GaLa₂Si₂ [C2/m] by DFT (r2SCAN) => worst-axis ρ0λ 46.1 ×10⁻¹⁶ Ω m²
Ni5Cu2Zn2 [P-1] by DFT (r2SCAN) => worst-axis ρ0λ 14.9 ×10⁻¹⁶ Ω m², spin polarisation of the current 53 %
Ir₃NiRh₁₂ [P4/mmm] by DFT (r2SCAN) => worst-axis ρ0λ 6.97 ×10⁻¹⁶ Ω m², spin polarisation of the current -21 %
BaLaPtSr₂ [P4/mmm] by DFT (r2SCAN) => worst-axis ρ0λ 39.7 ×10⁻¹⁶ Ω m²
SrPt2Cu3 [P6/mmm] by DFT (r2SCAN) => worst-axis ρ0λ 15.9 ×10⁻¹⁶ Ω m²
Co₂GaInMn₂Ni₂ [P4̄m2] by DFT (r2SCAN) => worst-axis ρ0λ 13.8 ×10⁻¹⁶ Ω m², spin polarisation of the current 88 %
CuHfLa [P4/nmm] by DFT (r2SCAN) => worst-axis ρ0λ 36.5 ×10⁻¹⁶ Ω m²
Ag₂Zr [Cmcm] by DFT (r2SCAN) => worst-axis ρ0λ 44.2 ×10⁻¹⁶ Ω m²
Ca₈Cu₂Ni [C2/m] by r2SCAN+rVV10 => worst-axis ρ0λ 35.9 ×10⁻¹⁶ Ω m²
IrMn₃ [P4/mmm] by DFT (r2SCAN) => worst-axis ρ0λ 20.5 ×10⁻¹⁶ Ω m², spin polarisation of the current -28 %
Al₃CoSi₂Y₃ [P6̄2m] by DFT (r2SCAN) => worst-axis ρ0λ 37.3 ×10⁻¹⁶ Ω m²
Ni₃Rh₃Ti₂ [Pmmm] by DFT (r2SCAN) => worst-axis ρ0λ 22.2 ×10⁻¹⁶ Ω m², spin polarisation of the current -17 %
Pt₃Ru₂V₃ [Immm] by DFT (r2SCAN) => worst-axis ρ0λ 29.5 ×10⁻¹⁶ Ω m²
SrCaPtAl [R3m] by r2SCAN+rVV10 => worst-axis ρ0λ 20.7 ×10⁻¹⁶ Ω m²
Au2TeSe [Cm] by r2SCAN+rVV10 => worst-axis ρ0λ 146 ×10⁻¹⁶ Ω m²
GaS₄Sc₈ [I4/m] by DFT (r2SCAN) => worst-axis ρ0λ 39.8 ×10⁻¹⁶ Ω m²